When a F-on-O substitution adjacent to a Ga-on-Zr substitution in monoclinic zirconia (space group P2₁/c) is calculated with DFT-r2SCAN, the lowest total energy found for defects 4.91 Å apart minus that of the nearest pair in the 0 charge state is 0.35 eV and the lowest total energy found for defects 5.02 Å apart minus that of the nearest pair in the 0 charge state is 0.37 eV.
We ran DFT-r2SCAN on Ba on Hf's site next to F on O's site in monoclinic HfO2 (space group P21/c) and found that its lowest total energy found for defects 4.87 Å apart minus that of the nearest pair in the -1 charge state is 0.78 eV and its lowest total energy found for defects 4.98 Å apart minus that of the nearest pair in the -1 charge state is 0.71 eV.